First-principles data

Task: estimate the r2SCAN result for rhombohedral Sr2SbBr (R-3m, #166).
Answer: unit cell volume (hexagonal axes, 12 atoms) 445.4 Å³